Formula	Symmetry	Functional	450 nm reflectance [%]	550 nm reflectance [%]	633 nm reflectance [%]	650 nm reflectance [%]
AlNi12B5	Immm	r²SCAN	56	58	60	61